{"formula": "tetragonal La4GeS3", "sg": "I4/mmm", "xc": "r²SCAN+rVV10", "intensity reflection coefficient at 450 nm [%]": 27, "intensity reflection coefficient at 550 nm [%]": 27, "intensity reflection coefficient at 633 nm [%]": 31, "intensity reflection coefficient at 650 nm [%]": 31}
{"formula": "orthorhombic SnZn2", "sg": "Cmcm", "xc": "r2SCAN", "intensity reflection coefficient at 450 nm [%]": 84, "intensity reflection coefficient at 550 nm [%]": 83, "intensity reflection coefficient at 633 nm [%]": 83, "intensity reflection coefficient at 650 nm [%]": 83}
{"formula": "orthorhombic Zn5Ni6Si", "sg": "Immm", "xc": "r2SCAN", "intensity reflection coefficient at 450 nm [%]": 41, "intensity reflection coefficient at 550 nm [%]": 56, "intensity reflection coefficient at 633 nm [%]": 61, "intensity reflection coefficient at 650 nm [%]": 62}
{"formula": "RhPd2Be3", "sg": "P4/mmm", "xc": "r2SCAN", "intensity reflection coefficient at 450 nm [%]": 53, "intensity reflection coefficient at 550 nm [%]": 55, "intensity reflection coefficient at 633 nm [%]": 56, "intensity reflection coefficient at 650 nm [%]": 56}
{"formula": "tetragonal Zn2Rh4TiSi", "sg": "P4/mmm", "xc": "r2SCAN", "intensity reflection coefficient at 450 nm [%]": 54, "intensity reflection coefficient at 550 nm [%]": 53, "intensity reflection coefficient at 633 nm [%]": 49, "intensity reflection coefficient at 650 nm [%]": 49}
{"formula": "monoclinic La6GeS5", "sg": "C2/m", "xc": "r²SCAN+rVV10", "intensity reflection coefficient at 450 nm [%]": 21, "intensity reflection coefficient at 550 nm [%]": 24, "intensity reflection coefficient at 633 nm [%]": 30, "intensity reflection coefficient at 650 nm [%]": 30}
{"formula": "V2W2Mo5", "sg": "P-1", "xc": "r2SCAN", "intensity reflection coefficient at 450 nm [%]": 57, "intensity reflection coefficient at 550 nm [%]": 57, "intensity reflection coefficient at 633 nm [%]": 60, "intensity reflection coefficient at 650 nm [%]": 60}
{"formula": "monoclinic Bi6SnCa2", "sg": "C2/m", "xc": "r²SCAN+rVV10", "intensity reflection coefficient at 450 nm [%]": 64, "intensity reflection coefficient at 550 nm [%]": 64, "intensity reflection coefficient at 633 nm [%]": 65, "intensity reflection coefficient at 650 nm [%]": 66}